DFT results

crystal  symmetry  system  method  energy relative to the unstrained cell [meV/atom]  uniaxial stress, positive in tension [GPa]
Cu2NiPbS4  I-4  -0.8% axial strain in the [001] direction  SevenNet-0 (machine-learned potential)  0.063  -0.126